First-principles data

| Crystal | Symmetry | Method | Result |
|---|---|---|---|
| Sr3Ga3N5 | C2/c, No. 15 | r2SCAN | unit-cell volume (88 atoms) 1375 Å³ |
| Cd5Te4I2 | Cm, No. 8 | optB86b-vdW | unit-cell volume 804.3 Å³; number of formula units Z 2 |
| In3S4 | Cmmm, No. 65 | PBEsol | unit-cell volume (Z = 2) 310.3 Å³; volume per atom 22.16 Å³ |
| La2BiAlO6 | P4/mmm, No. 123 | r2SCAN | unit-cell volume 141.1 Å³; number of formula units Z 1 |